Computed values

## SnSi3O8 (Fmm2, orthorhombic)
LDA results
volume of the conventional unit cell: 932.8 Å³
number of formula units Z: 4